## Pd₅SbP (No. 123)
r²SCAN results
reflectance (450 nm): 50 %
reflectance (550 nm): 52 %
reflectance (633 nm): 52 %
reflectance (650 nm): 52 %

## BiAu₂SrSb (No. 11)
r2SCAN+rVV10 results
reflectance (450 nm): 49 %
reflectance (550 nm): 48 %
reflectance (633 nm): 48 %
reflectance (650 nm): 49 %